DFT results

r²SCAN+D3(BJ) gives Sc2CN (P4/mmm) a volume of the unit cell (4 atoms) of 47.68 Å³. r²SCAN predicts that BSiAsN₄ (R3, no. 146) has a volume of the unit cell (hexagonal axes, 21 atoms) of 270.8 Å³.